First-principles data

r²SCAN+rVV10 gives RhSrBaO₄ [I4mm] (remark: doubtful) a unit cell volume (14 atoms) of 200.8 Å³.

HISS gives CuAuNi₂ [C2/m] (remark: doubtful) a conventional cell volume (Z = 2) of 108.5 Å³.

r²SCAN+U+rVV10 predicts that RbSrMnI5 [C2/c] has a conventional cell volume of 1475 Å³, a number of formula units Z of 4 and a volume per atom of 46.10 Å³.

r2SCAN predicts that PbMg15Te16 [P-4m2] has a unit cell volume of 1106 Å³ and a number of atoms in the cell of 32.